{"compound": "tetragonal Ni4LiO5", "space_group": "#87", "method": "r2SCAN", "net magnetic moment [μB per formula unit]": 0.00}
{"compound": "tetragonal Au2Ni4Si7", "space_group": "#115", "method": "r2SCAN", "net magnetic moment [μB per formula unit]": 0.00}